DFT results

zinc-blende ZnSe (F-43m), interstitial Ti
functional: r²SCAN with HSE06 band edges
remark: further charges may be stable
emission FWHM at room temperature for hole capture in charge state +1: 0.29 eV

Hf₃O₃N₂ (Cm, #8), point defect V_O, Wyckoff position 2a (0.81, 0, 0.32)
functional: r²SCAN with HSE06 band edges
remark: further charges may be stable
emission linewidth at room temperature for electron capture by the +2 charge state: 0.57 eV

R-niobium pentoxide, point defect W_Nb
functional: HSE06
remark: further charges may be stable
emission FWHM at room temperature for hole capture in charge state 0: 0.71 eV

forsterite (Mg2SiO4) (Pnma), interstitial Mg
functional: r²SCAN with HSE06 band edges
remark: further charges may be stable
emission FWHM at room temperature for hole capture in charge state +1: 0.70 eV

BaAgSeF (P4/nmm, #129), point defect V_Se
functional: r²SCAN with HSE06 band edges
emission linewidth at room temperature for electron capture by the +1 charge state: 0.41 eV

cubic yttrium oxide (Ia-3, #206), point defect Ba_Y, Wyckoff position 8a (0, 0, 0)
functional: r²SCAN with HSE06 band edges
remark: further charges may be stable
emission linewidth at room temperature for electron capture by the 0 charge state: 0.67 eV

Sr2TbAlSe5 (Cmc21), Zr on Tb's site
functional: r²SCAN+rVV10 with HSE06 band edges
remark: further charges may be stable
emission FWHM at room temperature for hole capture in charge state 0: 0.32 eV

bismuth scandate (R3c, #161), point defect Bi_Sc
functional: r²SCAN with HSE06 band edges
remark: further charges may be stable
emission linewidth at room temperature for electron capture by the +2 charge state: 0.75 eV